First-principles data

crystal, symmetry, method, result
CaZnGe, P-62m, SevenNet-l3i5 (machine-learned potential), cell volume 188.7 Å³; number of formula units Z 3; volume per atom 20.97 Å³
Ta2W2VC5, I4/mmm, GGA-PBEsol, cell volume V 205.7 Å³; number of formula units Z 2
AlGaMgTe4, I-4, r²SCAN, cell volume (Z = 2) 458.6 Å³
Fe6Al3VSi2, Cmmm, r²SCAN, cell volume (Z = 2) 263.0 Å³; volume per atom 10.96 Å³